Simulation summary

We ran the study of a defect (r2SCAN, along one configuration coordinate) on a C dopant on an O site in monoclinic Ca2Nb2O7 and found that its full width at half maximum of the defect emission at 300 K is 0.79 eV and its defect electron-phonon coupling strength (Huang-Rhys S) is 12.7.
We ran the study of a defect (r2SCAN, along one configuration coordinate) on a P dopant on an O site in Ba3O9Te2 (P6_3/mmc) and found that its full width at half maximum of the defect emission at 300 K is 0.62 eV and its defect electron-phonon coupling strength (Huang-Rhys S) is 27.1.